Crystal, Space group, System, Theory, Remark, Result, lab value
La8CdSn5, "I-4, no. 82", "temperature: 1880, phases: both", r²SCAN+rVV10, -, "change of enthalpy from crystal to melt at 1880 K, by ab initio dynamics 242 kJ/mol; change of volume from crystal to melt at 1880 K, by ab initio dynamics 0.70 %; density of the melt at 1880 K, by ab initio dynamics 5.97 g/cm³; mean diffusion coefficient of the melt's atoms at 1880 K, by ab initio dynamics 2.9 10⁻⁵ cm²/s; density of states at the Fermi level of the melt at 1880 K, by ab initio dynamics 0.96 per eV and atom; volume of the crystal at 1880 K, by ab initio dynamics 35.83 Å³ per atom", -
Mg4Ru2GeSi, "P-6m2, no. 187", -, r2SCAN meta-GGA, -, energy above hull 66 meV/atom; cohesive energy 3.80 eV/atom; states at Fermi level 0.55 per eV per atom; unenhanced Sommerfeld coefficient 10.40 mJ/(mol K²); density 4.85 g/cm³, -
fcc Ir, Fm-3m, -, DFT (PBEsol), -, mean linear thermal expansion coefficient at 300 K 6.088 10⁻⁶/K; mean Grüneisen parameter at 300 K 2.469; heat capacity at constant pressure at 300 K 24.86 J/(mol K); entropy at 298.15 K 35.17 J/(mol K), "linear thermal expansion coefficient = 6.6 10⁻⁶/K (fcc, 293 K), Grüneisen parameter = 2.4 (close-packed), heat capacity = 24.9 J/(mol K) (fcc, 273 K), standard entropy = 36.4 J/(mol K) (fcc, 298 K)"
VFeP, "Pnma, no. 62", -, PBEsol+DMFT, -, electronic heat capacity coefficient γ 3.606 mJ/(mol K²), -
BaMnSe2, P21/c, -, r²SCAN+rVV10, -, isochoric heat capacity (50 K) 45.2 J/(mol K); isochoric heat capacity (100 K) 75.6 J/(mol K); isochoric heat capacity (200 K) 92.4 J/(mol K); isochoric heat capacity (298 K) 96.4 J/(mol K); isochoric heat capacity (600 K) 98.8 J/(mol K); isochoric heat capacity (1000 K) 99.6 J/(mol K), -
In3PAsSb, "P3m1, no. 156", -, r2SCAN meta-GGA, -, lowest optical phonon at the zone centre (negative if imaginary) 35.14 cm⁻¹; mean linear thermal expansion coefficient at 300 K 5.352 10⁻⁶/K; thermal expansion coefficient across the c axis at 300 K 5.547 10⁻⁶/K; thermal expansion coefficient along the c axis at 300 K 4.963 10⁻⁶/K; mean Grüneisen parameter at 300 K 0.656; heat capacity at constant pressure at 300 K 142.02 J/(mol K), -
Mg3NbPd12, "P4/mmm, no. 123", -, r2SCAN meta-GGA, -, energy above hull 18 meV/atom; cohesive energy 4.28 eV/atom; states at Fermi level 0.85 per eV per atom; unenhanced Sommerfeld coefficient 32.0 mJ/(mol K²); density 9.84 g/cm³, -
LaRuGe, P4/nmm, -, PBEsol+DMFT, -, electronic heat capacity coefficient γ 5.676 mJ/(mol K²), -
"amorphous Hf–Al–Zr–Ti–O (15.7 at.% Hf, 9.1 at.% Al, 7.7 at.% Zr, 2.4 at.% Ti and 65.2 at.% O)", -, -, r²SCAN+rVV10, a learned potential made the glass, vibrational entropy at 300 K 2.16 k_B per atom; zero-point energy 73.7 meV/atom, -
Pt2Te, "P6_3/mmc, no. 194", -, r2SCAN meta-GGA, -, isochoric heat capacity (50 K) 34.5 J/(mol K); isochoric heat capacity (100 K) 59.1 J/(mol K); isochoric heat capacity (200 K) 70.2 J/(mol K); isochoric heat capacity (298 K) 72.6 J/(mol K); isochoric heat capacity (600 K) 74.4 J/(mol K); isochoric heat capacity (1000 K) 74.7 J/(mol K), -
CsEuMgTe3, "Cmcm, no. 63", -, r²SCAN+rVV10, -, energy above hull 59 meV/atom; cohesive energy 3.43 eV/atom; states at Fermi level 0.46 per eV per atom; unenhanced Sommerfeld coefficient 6.54 mJ/(mol K²); density 4.97 g/cm³; formation energy with spin-orbit coupling -1.354 eV/atom, -
Ti2GaGe3, -, "(010) film, about 11 Å thick (on the ordered crystal's own axes), with Zr for the outermost Ti", PBEsol+DMFT, -, electronic heat capacity coefficient γ 8.778 mJ/(mol K²), -
Ag3TiS4, "P-43m, no. 215", -, r²SCAN+rVV10, -, energy above hull 116 meV/atom; cohesive energy 3.86 eV/atom; states at Fermi level 0.54 per eV per atom; unenhanced Sommerfeld coefficient 10.24 mJ/(mol K²); density 3.90 g/cm³, -
Au5In2, "C2/c, no. 15", -, r2SCAN meta-GGA, -, energy above hull 11 meV/atom; cohesive energy 3.28 eV/atom; states at Fermi level 0.27 per eV per atom; unenhanced Sommerfeld coefficient 4.55 mJ/(mol K²); density 15.35 g/cm³; formation energy with spin-orbit coupling -0.148 eV/atom, -
Pt6Ga8Ge, "R-3, no. 148", -, r2SCAN meta-GGA, -, energy above hull 52 meV/atom; cohesive energy 4.63 eV/atom; states at Fermi level 0.19 per eV per atom; unenhanced Sommerfeld coefficient 6.6 mJ/(mol K²); density 12.07 g/cm³; formation energy with spin-orbit coupling -0.558 eV/atom, -
HfZrAu6, "C2/m, no. 12", -, r2SCAN meta-GGA, -, energy above hull 57 meV/atom; cohesive energy 4.54 eV/atom; states at Fermi level 0.48 per eV per atom; unenhanced Sommerfeld coefficient 8.96 mJ/(mol K²); density 16.57 g/cm³; formation energy with spin-orbit coupling -0.494 eV/atom, -